formula; symmetry; theory; absorption of a small sphere in water (400 to 700 nm) [μm²/μm³]; absorption of a small sphere in water (700 to 1350 nm) [μm²/μm³]
Ba3InAlSi2; Imm2; r2SCAN; 12; 4.7
ZrNi6In; P4/mmm; r2SCAN; 15; 2.8
CaThRh4; F-43m; r2SCAN; 15; 3.3
Pd4Pt5Cu; P4/mmm; r2SCAN; 13; 2.3
RbOsIrP2; I-4m2; r2SCAN; 12; 4.1
CaIrZnGa; C2/m; r2SCAN; 17; 5.7
Ti2Ta; P6/mmm; r2SCAN; 13; 4.7
SnBi3; R-3m; r2SCAN+rVV10; 6.5; 2.0
Ti2IrZn; P4/mmm; r2SCAN; 15; 4.0
BaGe6; Cmcm; r2SCAN; 8.0; 3.5
CaMgPt2Ga; I-4m2; r2SCAN; 23; 6.6
Na5Mg2Tl4; P2/m; r2SCAN; 27; 4.2
Ag5ZnGa2; Immm; r2SCAN; 13; 2.4
CaMg11Al; C2/m; r2SCAN; 7.9; 2.0
Heusler LiPd2Ge; -; r2SCAN; 35; 3.2
YPdP; P63/mmc; r2SCAN; 16; 3.3
CaPt2As2; P4/nmm; r2SCAN; 24; 5.6
Pd2SnTe; P-6m2; r2SCAN; 19; 4.1
Ba2Mg2Ga; C2/c; r2SCAN; 21; 5.6
Au8Zn2Sn; C2/m; r2SCAN; 18; 2.6
Ti8In4CN3; P-3m1; r2SCAN; 15; 4.8
Zr6Rh2N; C2/m; r2SCAN; 16; 4.7
Ti2MoPt; Fm-3m; r2SCAN; 7.5; 2.9
TaRh2Au; Pmmn; r2SCAN; 9.3; 3.9
Sc4OsGa3; P4/mmm; r2SCAN; 11; 2.8
MgGa; C2/m; r2SCAN; 7.0; 1.6
Ca2Ag3Al5; P-4m2; r2SCAN; 14; 6.2
Au2PoS; Cm; r2SCAN+rVV10; 15; 2.0
ScCoRuAl; F-43m; r2SCAN; 17; 4.5
TaRh3Al2; P4/mmm; r2SCAN; 16; 5.7
V4C2PS; P-6m2; r2SCAN; 16; 6.1
Sc6Pd5Zn; Cmmm; r2SCAN; 30; 6.9